Computed values

compound, space group, method, result
Sn6S5Se, "P-3m1, No. 164", GGA-PBEsol, cell volume V 288.9 Å³; number of atoms in the cell 12
MoRuAs2, "Pmn21, No. 31", r²SCAN, cell volume V (8 atoms) 125.3 Å³
KSrCaNF2, "P-3m1, No. 164", r²SCAN, cell volume V 210.4 Å³; number of atoms in the cell 12; volume per atom 17.53 Å³
W2Ru5SnB2, "Cmmm, No. 65", GGA-PBE, cell volume V 540.0 Å³; number of formula units Z 4
SrLaCoO4, I4mm, r²SCAN, cell volume V (14 atoms) 181.3 Å³
TiWC2, R-3m, LDA, "cell volume V (hexagonal axes, 12 atoms) 117.9 Å³"
MnFePt6, P4/mmm, r²SCAN, cell volume V 118.7 Å³; number of formula units Z 1; volume per atom 14.84 Å³
WAlN2, "P3m1, No. 156", GGA-PBEsol, cell volume V 44.21 Å³; number of atoms in the cell 4; volume per atom 11.05 Å³
In4SiGeS10, P1, HSE, cell volume V 456.2 Å³; number of formula units Z 1
bismuth antimonide, "R3m, No. 160", r²SCAN, cell volume V (hexagonal axes) 206.2 Å³; number of atoms in the cell 6
cubic niobium(III) nitride, -, HSEsol, cell volume V 82.64 Å³; number of formula units Z 4
AlC, "R-3m, No. 166", r2SCAN+rVV10, cell volume V (hexagonal axes) 549.6 Å³; number of atoms in the cell 48
bismuth orthoniobate, "I41/amd, No. 141", MS1, cell volume V (Z = 4) 378.4 Å³; volume per atom 15.77 Å³
HfTaSe4, "P-3m1, No. 164", r2SCAN+rVV10, cell volume V (12 atoms) 283.5 Å³
Ca2Zn5Al2, "P4/mmm, No. 123", PET-OMAD-S (machine-learned potential), cell volume V 171.8 Å³; number of formula units Z 1
MnIrPtAl, F-43m, MACE-MPA-0 (machine-learned potential), cell volume V 229.8 Å³; number of atoms in the cell 16